Computed values

Q: What does DFT (PBEsol) give for Ag2GeS3 (Cc)?
A: The softest optical mode frequency at q = 0 (negative if unstable) is 23.70 1/cm.

Task: estimate the r2SCAN meta-GGA result for Ru2In2Ga (P4/mbm).
Answer: main component Vzz of the EFG tensor at Ru 3.49 ×10²¹ V/m², EFG asymmetry parameter η at the Ru site 0.31, absolute value of the nuclear quadrupole coupling constant of ruthenium 38.8 MHz, highest ν_NQR(Ru) 11.4 MHz, main component Vzz of the EFG tensor at In -15.6 ×10²¹ V/m² and EFG asymmetry parameter η at the In site 0.99

Task: estimate the r2SCAN meta-GGA result for Ruddlesden–Popper Nd2Ti2O5S2.
Answer: avg. on-site spring constant k of Nd 200 N/m, avg. on-site spring constant k of Ti 316 N/m, avg. on-site spring constant k of O 176 N/m and avg. on-site spring constant k of S 128 N/m

Task: estimate the r2SCAN meta-GGA result for Ba2MgC6O6N6 (R-3).
Answer: 5p orbital population per Ba atom (occupied states) 6.0, centre of gravity of the occupied Ba 5p states with respect to the top of the valence band -10.40 eV, 2p orbital population per C atom (occupied states) 1.8, centre of gravity of the occupied C 2p states with respect to the top of the valence band -6.05 eV, 2p orbital population per O atom (occupied states) 4.9 and centre of gravity of the occupied O 2p states with respect to the top of the valence band -2.86 eV

Task: estimate the r2SCAN meta-GGA result for K3Hg11 (No. 71).
Answer: interband ε2 at 0.5 eV 44, interband ε2 at 0.75 eV 20, interband ε2 at 1 eV 9.9, interband ε2 at 1.25 eV 12, interband ε2 at 1.5 eV 18 and interband ε2 at 2 eV 14

Q: What does r2SCAN meta-GGA give for SrTiN2 (P4/nmm)?
A: The theoretical density is 4.68 g/cm³, the E_compound − E_competing phases is -134 meV/atom and the cohesive energy is 5.62 eV/atom.

Q: What does r²SCAN + spin-orbit coupling give for p-type carriers in Bi2S3 (No. 167) (remark: The undoped crystal's own electrons and holes change the coefficient by 10 μV/K or more up to 10¹⁸ per cm³ at 600 K and up to 10¹⁹ at 900 K, and the second set's often at heavier doping and lower temperature too. Those values hang on the gap, and on giving electrons and holes the same relaxation time. r2SCAN usually makes a gap too narrow. HSE06 gives these bands a gap of 0.86 eV)?
A: The highest power factor normalised by the relaxation time at 300 K is 5.1 ×10¹⁰ W/(m K² s), the highest power factor normalised by the relaxation time at 600 K is 11 ×10¹⁰ W/(m K² s) and the highest power factor normalised by the relaxation time at 900 K is 18 ×10¹⁰ W/(m K² s).

Task: estimate the r²SCAN+U result for Sr3NiPtO6 (No. 167).
Answer: E_VBM − E_VBM(opposite spin) 0.14 eV and CBM offset between the two spin channels 0.21 eV

Task: estimate the r2SCAN meta-GGA result for a neutral magnesium-site vacancy in Mg2IrSi2 (No. 127) (simulation box of 40 atoms).
Answer: average DOS within approximately ±0.4 eV of the Fermi level 0.226 states/eV per atom

Task: estimate the r²SCAN+D3(BJ) result for AuAlS2 (No. 72).
Answer: softest optical mode frequency at q = 0 (negative if unstable) 52.63 1/cm, lattice thermal conductivity at 300 K, averaged over x, y and z 8.913 W/mK and isotopically pure lattice thermal conductivity κ_pure at 300 K, averaged over x, y and z 8.982 W/mK

Q: What does r2SCAN meta-GGA give for half-Heusler ErNiSb (No. 216)?
A: The energy separation ΔE to the next valence band is 0.00 eV.

Task: estimate the r²SCAN+U result for Na3LiMn2O6 (C2/m).
Answer: n-type DOS effective mass 2.2 m0, 300 K effective density of conduction-band states NC 7.9e+19 cm^-3, energy separation to the next conduction band of the same spin 0.20 eV, energy separation to the opposite-spin conduction band minimum 0.93 eV, hole effective mass mp* 8.8 m0 and hole density-of-states effective mass 8.1 m0

Q: What does HSE06 + spin-orbit coupling give for holes in Bi2O3 (P-421c)?
A: The highest power factor normalised by the relaxation time at 300 K is 13 ×10¹⁰ W/(m K² s), the highest power factor normalised by the relaxation time at 600 K is 25 ×10¹⁰ W/(m K² s) and the highest power factor normalised by the relaxation time at 900 K is 30 ×10¹⁰ W/(m K² s).

Q: What does r²SCAN with HSE06 band edges give for Cr on V's site in LaVO4 (P21/c)?
A: The zero-phonon line for hole capture in charge state 0 is 2.85 eV, the Franck–Condon relaxation energy on hole trapping by the 0 charge state is 1.06 eV, the mean phonon energy Eph for capture of a hole by the 0 charge state is 77 meV, the Huang–Rhys factor (lower bound) for hole capture in the 0 charge state is 13.7 and the PL peak position for radiative hole capture by the 0 charge state is 1.79 eV.

Task: estimate the HSE06 hybrid DFT result for hydrogen replacing oxygen in amorphous O57.14Al28.57Mg14.29 (site average) (remark: this method failed its lab check; a learned potential made the glass).
Answer: charge-state transition level (0/1−) referenced to the VBM 4.18 eV, charge-state transition level (0/1−) under the CBM 1.00 eV, charge-state transition level (1+/1−) referenced to the VBM 4.55 eV and charge-state transition level (1+/1−) under the CBM 0.62 eV

Task: estimate the HSE06 hybrid DFT result for Rb3YF6 (No. 225).
Answer: high-frequency dielectric constant 1.91, real part of the refractive index 1.38, linear birefringence 0.000, sub-gap reflectivity R 0.026 and electronic polarizability 12.2 Å³ per formula unit

Task: estimate the r²SCAN with HSE06 band edges result for a calcium-site vacancy in Sr5CaAl2O8F2 (No. 42).
Answer: full width at half maximum of the emission band at 300 K for electron capture at charge -1 0.73 eV

Q: What does r2SCAN meta-GGA give for Tb4ZrAl15 (R-3m)?
A: The C11 is 163 GPa, the C12 is 36.0 GPa, the C13 is 51.9 GPa, the C33 is 175 GPa, the C44 is 78.2 GPa and the C14 is -1.1 GPa.

Q: What does DFT (PBEsol) give for Ba6ZrSe8 (No. 225)?
A: The one-third of the trace of the high-frequency dielectric tensor is 5.587, the direction-averaged n(0) is 2.364 and the birefringence Δn (ne − no) is 0.000.

Task: estimate the r²SCAN + spin-orbit coupling result for C9H7N3O (C2/c).
Answer: spin splitting ΔEVB 0.00 meV, linear-in-k valence-band spin-splitting parameter 0.00 eV Å, conduction-band spin splitting Δc 0.00 meV and coefficient α of the linear-in-k spin splitting in the conduction band 0.00 eV Å

Q: What does r²SCAN+rVV10 with HSE06 band edges give for a selenium-site vacancy in Bi4SeS5 (No. 12) (remark: further charges may be stable)?
A: The charge-state transition level (2+/0) referenced to the VBM is 0.39 eV and the charge-state transition level (2+/0) under the CBM is 0.60 eV.

Task: estimate the rev-vdW-DF2 result for BaSrAl4 (Imm2).
Answer: average DOS within approximately ±0.2 eV of the Fermi level 0.170 states/eV per atom

Q: What does HSE06+D3(BJ) give for S (No. 2) (at p = 1 GPa)?
A: The computed bandgap energy is 3.07 eV.
Measurements on S (orthorhombic, Fddd) at ambient pressure find a band gap of 2.6 eV.

Q: What does r²SCAN+U give for Cs2NpO4 (No. 139)?
A: The atomic volume is 20.5 A^3/atom.

Task: estimate the r2SCAN meta-GGA result for Li2TlInF6 (R-3).
Answer: CBM effective mass 0.88 m0

Q: What does r2SCAN meta-GGA give for Hf2CN (No. 123)?
A: The minimum Hf–C interatomic distance is 2.29 Å and the minimum Hf–N interatomic distance is 2.29 Å.

Task: estimate the r2SCAN meta-GGA result for Ti6PtSe2 (No. 189).
Answer: minimum Ti–Pt interatomic distance 2.52 Å and minimum Ti–Se interatomic distance 2.61 Å

Task: estimate the r²SCAN+rVV10 and r²SCAN result for P2S7 (No. 14).
Answer: dimensionless Fröhlich coupling strength for electrons 0.808, polaron binding energy for electrons 33 meV and ⟨ħω_LO⟩ 41 meV

Q: What does r²SCAN+rVV10 and r²SCAN give for ZnInGaSe3S (No. 1) (remark: signs depend on the cell's orientation)?
A: The piezo coefficient d11 is 0.3 pC/N, the piezo coefficient d12 is -0.2 pC/N, the piezo coefficient d13 is -0.1 pC/N, the piezo coefficient d14 is 4.6 pC/N, the piezo coefficient d15 is 1.6 pC/N and the piezo coefficient d16 is 0.3 pC/N.

Q: What does r2SCAN meta-GGA give for Sr2Cu15Ga2 (R-3m)?
A: The absolute value of the nuclear quadrupole coupling constant of gallium is 12.1 MHz and the highest ν_NQR(Ga) is 6.05 MHz.

Q: What does r2SCAN meta-GGA give for TmTaO4 (P2/c)?
A: The atomic volume is 11.8 A^3/atom.

Task: estimate the r2SCAN meta-GGA result for La4CoPd (C2/c).
Answer: net magnetic moment μ 0.10 μ_B/atom